Simulation summary

K₂Co₃ScF₁₂ (C2/m) / r2SCAN+U / m_e*: 26.00 m₀